Task: estimate the r2SCAN meta-GGA result for MgAg12In6 [R-3].
Answer: unit cell volume (hexagonal axes, Z = 3) 1141 Å³